Calculated properties

When BiSn₃LiTe₅ (R3m) is calculated with DFT (r2SCAN), the unit cell volume (hexagonal axes, 30 atoms) is 955.4 Å³ and the volume per atom is 31.85 Å³.